AlB2-type TaB₂ by Eliashberg theory (on r2SCAN's linear response, with PBEsol's spin-orbit correction) => Sommerfeld coefficient γ in r2SCAN, with any correction for spin-orbit coupling 4.65 mJ/(mol K²), superconducting temperature by anisotropic Eliashberg theory in r2SCAN, with any correction for spin-orbit coupling 15.6 K, electron-phonon coupling λ 1.14, superconducting temperature by isotropic Eliashberg theory 15.0 K, spread of the superconducting gap over the Fermi surface in r2SCAN, with any correction for spin-orbit coupling 43 %, London penetration depth without defects in r2SCAN, with any correction for spin-orbit coupling 32 nm
Ag4Au3 (Immm) by Eliashberg theory (on r2SCAN's linear response, with PBEsol's spin-orbit correction) => Sommerfeld coefficient γ in r2SCAN, with any correction for spin-orbit coupling 5.18 mJ/(mol K²), superconducting temperature by anisotropic Eliashberg theory in r2SCAN, with any correction for spin-orbit coupling 0.0 K, electron-phonon coupling λ 0.18, superconducting temperature by isotropic Eliashberg theory in r2SCAN, with any correction for spin-orbit coupling 0.0 K, product of λ and the phonons' mean square energy in r2SCAN, with any correction for spin-orbit coupling 24 meV², logarithmic mean energy of the phonons that couple 9.9 meV